Computed values

Crystal & Space group & Method & Remark & Result & observed \\
\hline
Fm-3m HfO2(111) on P63mc GaN(10-10) & - & r²SCAN+rVV10 with HSE06 band edges & - & E_v(HfO₂) - E_v(GaN) -1.51 eV; E_c(HfO₂) - E_c(GaN) 0.720 eV & the interface of GaN with HfO2: valence band offset = 0.5 eV (GaN's edge is the higher, ALD film, XPS), conduction band offset = 1.5 eV (HfO2's edge is the higher, ALD film, XPS) \\
Ho5Ni2Sb & I4/mcm & DFT (r2SCAN) & - & hyperbolic bandwidth 0.00 eV; average interband contribution to Im(ε) in the 800–2500 nm range 38 & - \\
MgZrFe₄ & F-43m, cubic & DFT (r2SCAN) & without LO-TO splitting & ω_max(Γ) 303 cm⁻¹ & - \\
ordered Hg₀.₂₅Cd₀.₇₅Te & I-42m, tetragonal & HSE06+SOC & - & relaxation-time-normalized electrical conductivity of the undoped crystal at 600 K 0.00069 ×10¹⁸ per Ω m s; relaxation-time-normalized electrical conductivity of the undoped crystal at 900 K 0.020 ×10¹⁸ per Ω m s & - \\